Task: estimate the r2SCAN+U result for SrFeTi(PO4)3 (R3c, rhombohedral).
Answer: electrons per atom (filled shells, Fe 3d) 5.6, band centre from the valence band top (filled shells, Fe 3d) -5.68 eV, electrons per atom (filled shells, Ti 3d) 1.9, band centre from the valence band top (filled shells, Ti 3d) -4.17 eV, electrons per atom (filled shells, P 3p) 1.0 and band centre from the valence band top (filled shells, P 3p) -5.20 eV

Task: estimate the r2SCAN+U result for Rb2Pu3AsO12 (P-1, triclinic).
Answer: electrons per atom (filled shells, As 4s) 0.7, band centre from the valence band top (filled shells, As 4s) -9.22 eV, electrons per atom (filled shells, As 4p) 1.1, band centre from the valence band top (filled shells, As 4p) -5.66 eV, electrons per atom (filled shells, O 2p) 4.6 and band centre from the valence band top (filled shells, O 2p) -3.01 eV

Task: estimate the r2SCAN result for La2AuZn4Al3 (P-4m2, tetragonal).
Answer: electrons per atom (filled shells, Zn 3d) 9.9, band centre from the Fermi level (filled shells, Zn 3d) -7.42 eV, electrons per atom (filled shells, Al 3p) 2.8 and band centre from the Fermi level (filled shells, Al 3p) -2.42 eV

Q: What does r2SCAN+U give for TTB-type K2CeNb5O15?
A: The electrons per atom (filled shells, K 3p) is 6.0, the band centre from the valence band top (filled shells, K 3p) is -13.42 eV, the electrons per atom (filled shells, Ce 5d) is 1.1, the band centre from the valence band top (filled shells, Ce 5d) is -4.62 eV, the electrons per atom (filled shells, Ce 4f) is 1.2 and the band centre from the valence band top (filled shells, Ce 4f) is -0.32 eV.

Q: What does r2SCAN+U give for Cs2Sr2PuO6 (C2/m, monoclinic)?
A: The electrons per atom (filled shells, Cs 5p) is 5.9, the band centre from the valence band top (filled shells, Cs 5p) is -8.39 eV, the electrons per atom (filled shells, Pu 6d) is 1.6, the band centre from the valence band top (filled shells, Pu 6d) is -3.18 eV, the electrons per atom (filled shells, Pu 5f) is 4.7 and the band centre from the valence band top (filled shells, Pu 5f) is -1.95 eV.

Q: What does r2SCAN give for Ti3Nb2B6 (Cmmm, orthorhombic)?
A: The electrons per atom (filled shells, Ti 3d) is 2.8, the band centre from the Fermi level (filled shells, Ti 3d) is -2.09 eV, the electrons per atom (filled shells, Nb 4d) is 4.1, the band centre from the Fermi level (filled shells, Nb 4d) is -2.60 eV, the electrons per atom (filled shells, B 2p) is 2.6 and the band centre from the Fermi level (filled shells, B 2p) is -4.02 eV.

Q: What does r2SCAN give for Sc2Mn4Ga3C3 (C2/c, monoclinic)?
A: The electrons per atom (filled shells, Ga 4p) is 2.5, the band centre from the Fermi level (filled shells, Ga 4p) is -3.76 eV, the electrons per atom (filled shells, C 2p) is 3.4 and the band centre from the Fermi level (filled shells, C 2p) is -4.35 eV.

Q: What does r2SCAN+rVV10 give for C10H14AuF3N5O2P (P-1)?
A: The electrons per atom (filled shells, Au 5d) is 9.6, the band centre from the valence band top (filled shells, Au 5d) is -2.46 eV, the electrons per atom (filled shells, C 2p) is 2.6, the band centre from the valence band top (filled shells, C 2p) is -5.67 eV, the electrons per atom (filled shells, P 3p) is 2.4 and the band centre from the valence band top (filled shells, P 3p) is -4.10 eV.